## Ti7Si (Im-3m), double counting: fixed, bands: pbesol, kelvin: 600
PBEsol+DMFT at 600 K with a fixed double counting results
DMFT magnetic-ion character of the band-edge states (lesser of the two edge values, 0 if there is no gap or a broad band defines it): 0.00 %
electronic heat capacity coefficient by DMFT: 44.0 mJ/(mol K²)

## Fe3Co4Al (P4/mmm)
r2SCAN meta-GGA results
heat capacity per unit mass at 300 K: 0.420 kJ/(kg K)
electronic contribution to the heat capacity: 0.8 J/(mol K)

## CaCo2As2 (I4/mmm)
PBEsol+DMFT results
electronic specific heat coefficient: 29.480 mJ/(mol K²)

## a-SiB1.381 (density 2.279 g/cm³)
r²SCAN+rVV10 results
remark: a learned potential made the glass
vibrational entropy at 300 K: 1.61 k_B per atom
zero-point energy: 89.1 meV per atom

## LaTiTaIr2 (I-4m2)
r2SCAN meta-GGA results
E_above_hull: 0.0 meV per atom
cohesive energy: 6.96 eV/atom
D(E_F): 0.58 per eV per atom
unrenormalised electronic heat capacity coefficient: 6.90 mJ/(mol K²)
calculated density: 12.11 g/cm3
formation enthalpy with spin-orbit coupling: -0.806 eV/atom

## Sc2Rh6B (Fm-3m)
PBEsol+DMFT results
electronic specific heat coefficient: 15.687 mJ/(mol K²)

## PbNiBiF (P4/nmm)
PBEsol+DMFT results
electronic specific heat coefficient: 7.356 mJ/(mol K²)

## CeSi5 (Immm)
r2SCAN meta-GGA results
E_above_hull: 154 meV per atom
cohesive energy: 4.74 eV/atom
D(E_F): 0.53 per eV per atom
unrenormalised electronic heat capacity coefficient: 7.44 mJ/(mol K²)
calculated density: 4.44 g/cm3

## Cs2Ca5ClF11 (Cmmm)
r²SCAN, harmonic, at constant volume results
C_v (r2SCAN, harmonic, T = 298 K): 426 J/(mol K)

## Sr2La2In3 (R-3m)
r2SCAN meta-GGA results
E_above_hull: 83 meV per atom
cohesive energy: 3.14 eV/atom
D(E_F): 0.77 per eV per atom
unrenormalised electronic heat capacity coefficient: 12.81 mJ/(mol K²)
calculated density: 5.28 g/cm3

## Ni5Sn (Cmmm)
PBEsol+DMFT results
electronic specific heat coefficient: 31.056 mJ/(mol K²)

## D024 ZrPd3
r2SCAN meta-GGA results
constant-volume heat capacity (Cv, 50 K): 30.4 J/(mol K)
constant-volume heat capacity (Cv, 100 K): 69.6 J/(mol K)
constant-volume heat capacity (Cv, 200 K): 90.8 J/(mol K)
constant-volume heat capacity (Cv, 298 K): 95.6 J/(mol K)
constant-volume heat capacity (Cv, 600 K): 98.8 J/(mol K)
constant-volume heat capacity (Cv, 1000 K): 99.2 J/(mol K)

## Ba2Eu2SbAsO (I4mm)
r²SCAN+rVV10 results
E_above_hull: 6 meV per atom
cohesive energy: 4.48 eV/atom
D(E_F): 0.12 per eV per atom
unrenormalised electronic heat capacity coefficient: 2.03 mJ/(mol K²)
calculated density: 6.29 g/cm3
formation enthalpy with spin-orbit coupling: -1.917 eV/atom

## TaMo (Pm-3m)
PBEsol+DMFT results
electronic specific heat coefficient: 2.744 mJ/(mol K²)

## CoF2 (Fm-3m)
r²SCAN+U results
constant-volume heat capacity (Cv, 50 K): 8.7 J/(mol K)
constant-volume heat capacity (Cv, 100 K): 28.8 J/(mol K)
constant-volume heat capacity (Cv, 200 K): 54.0 J/(mol K)
constant-volume heat capacity (Cv, 298 K): 63.9 J/(mol K)
constant-volume heat capacity (Cv, 600 K): 71.7 J/(mol K)
constant-volume heat capacity (Cv, 1000 K): 73.8 J/(mol K)
experiment: CoF2 (P42/mnm): heat capacity 68.9 J/(mol K) (298 K)

## amorphous Hf oxynitride with 48% N
r²SCAN+rVV10 results
remark: a learned potential made the glass
vibrational entropy at 300 K: 2.51 k_B per atom
zero-point energy: 67.4 meV per atom

## Na3SbO4 (P2/c)
r2SCAN meta-GGA results
vibrational entropy S_vib at T = 50 K: 8.8 J/(mol K)
vibrational entropy S_vib at T = 100 K: 37.6 J/(mol K)
vibrational entropy S_vib at T = 200 K: 104.8 J/(mol K)
vibrational entropy S_vib at T = 298 K: 162.4 J/(mol K)
vibrational entropy S_vib at T = 600 K: 285.6 J/(mol K)
vibrational entropy S_vib at T = 1000 K: 384.0 J/(mol K)

## MgCoNi2N (P4/mmm)
PBEsol+DMFT results
electronic specific heat coefficient: 38.580 mJ/(mol K²)

## a-SiCaYON (29 at.% Si, 6.8 at.% Ca, 4.4 at.% Y, 36.5 at.% O and 23.3 at.% N)
r²SCAN+rVV10 results
remark: a learned potential made the glass
vibrational entropy at 300 K: 1.71 k_B per atom
zero-point energy: 96.1 meV per atom

## Ti5Si (R32), external pressure of 5 GPa
PBEsol+DMFT results
electronic specific heat coefficient: 13.878 mJ/(mol K²)

## In3SnO6 (R-3)
r2SCAN meta-GGA results
constant-volume heat capacity (Cv, 50 K): 36 J/(mol K)
constant-volume heat capacity (Cv, 100 K): 96 J/(mol K)
constant-volume heat capacity (Cv, 200 K): 174 J/(mol K)
constant-volume heat capacity (Cv, 298 K): 208 J/(mol K)
constant-volume heat capacity (Cv, 600 K): 238 J/(mol K)
constant-volume heat capacity (Cv, 1000 K): 245 J/(mol K)

## Ti2CoPt (P4/mmm)
r2SCAN meta-GGA results
E_above_hull: 81 meV per atom
cohesive energy: 5.57 eV/atom
D(E_F): 0.61 per eV per atom
unrenormalised electronic heat capacity coefficient: 5.72 mJ/(mol K²)
calculated density: 10.09 g/cm3
formation enthalpy with spin-orbit coupling: -0.620 eV/atom

## PrTiGe (P4/nmm)
PBEsol+DMFT results
electronic specific heat coefficient: 12.618 mJ/(mol K²)

## Sc2AlN3 (P2/m)
DFT (PBEsol) results
lowest zone-center optical phonon frequency (negative if imaginary): 138.6 cm⁻¹
mean linear expansion coefficient α at 300 K: 10.24 ppm/°C
Grüneisen coefficient at a temperature of 300 K: 2.271
constant-pressure heat capacity (Cp) at 300 K: 113.88 J/(mol K)
S_298.15: 92.58 J/(mol K)